Fe4HfSi3 (P4/mmm) | optB88-vdW (remark: doubtful: the average over energy may be far from the value at the Fermi level itself, and can even change the other way) | D(E) averaged from about 0.2 eV below to about 0.2 eV above E$_F$: 0.390 states/eV per atom
Sc$_4$Au$_3$Zn (R-3m, rhombohedral) | r2SCAN | G: 41.8 GPa | Young's modulus E: 111 GPa | Poisson's coefficient ν: 0.33 | density: 9.03 g/cm3 | inverse volume compressibility: 106 GPa | A^U: 0.60
ZrSn2S5Se (P3m1) | r2SCAN+D3(BJ) | hole eff. mass (directional harmonic avg.): 0.607 mₑ
C$_4$H$_{14}$CuK$_2$N$_6$O$_8$ (P2$_1$/c, monoclinic) | r2SCAN+rVV10 | elastic stiffness constant C$_{11}$: 25.5 GPa | elastic stiffness constant C$_{12}$: 13.0 GPa | elastic stiffness constant C$_{13}$: 17.6 GPa | elastic stiffness constant C$_{22}$: 31.0 GPa | elastic stiffness constant C$_{23}$: 20.3 GPa | elastic stiffness constant C$_{33}$: 37.9 GPa
Y$_6$O$_8$(O$_2$) (C2/m, monoclinic) | r2SCAN | cell volume per atom: 13 A^3/atom
LiZnFeO$_3$ (C2, monoclinic) | r2SCAN | cell volume per atom: 9 A^3/atom
Er$_2$O$_2$S (erbium oxysulfide) (P-3m1, trigonal) | AMSET (on r2SCAN's bands) | μ$_n$ in the cell: 46.5 cm² V⁻¹ s⁻¹ | hole mobility μ$_p$ in the solar cell: 20.9 cm² V⁻¹ s⁻¹
Y$_4$Al$_2$O (I4/mmm, tetragonal) | r2SCAN | electronic density of states at the Fermi level N(E$_F$): 0.33 per eV per atom